First-principles data

compound & symmetry & theory & result \\
\hline
orthorhombic Cs2CuNbSe4 & Fddd, #70 & revPBE & cell volume 2469 Å³; number of atoms in the cell 64; volume per atom 38.58 Å³ \\
rhombohedral CS14 & R-3m, #166 & HSE06+D3 & cell volume (hexagonal axes) 1255 Å³; number of atoms in the cell 45; volume per atom 27.90 Å³ \\
c-trihafnium tetranitride & - & HISS & cell volume (Z = 4) 298.3 Å³ \\
rhombohedral trizinc dinitride & R-3c, #167 & PET-MAD-S 1.6 (machine-learned potential) & unit cell volume (hexagonal axes) 338.7 Å³; number of formula units Z 6 \\
orthorhombic SrMgPd2Hg & F222, #22 & r²SCAN & cell volume (20 atoms) 445.8 Å³ \\
tetragonal FePd5S & P4/mmm, #123 & r²SCAN & unit-cell volume (7 atoms) 104.7 Å³ \\
trigonal Sc2MgAg3 & P-3m1, #164 & r²SCAN & unit-cell volume 231.2 Å³; number of atoms in the cell 12 \\
tetragonal strontium aluminum niobate & P4/mmm, #123 & GGA-PBEsol & cell volume V 119.5 Å³; number of formula units Z 1 \\
rhombohedral HfTi2Al2N5 & R-3m, #166 & GGA-PBEsol & cell volume (hexagonal axes) 281.7 Å³; number of formula units Z 3 \\
cubic Ba2ZrTiO6 & Fm-3m, #225 & r²SCAN & unit cell volume (40 atoms) 550.5 Å³ \\
Ti2WC2 & P4/mbm & vdW-DF2 & unit cell volume (Z = 2) 116.1 Å³ \\
2H-WS2 & P63/mmc & rev-vdW-DF2 & unit cell volume 108.0 Å³; number of atoms in the cell 6 \\